Simulation summary

Within HSE, the titanium sulfide Ti2S3 [R-3c, no. 167] is found to have a calculated E_g of 0.00 eV.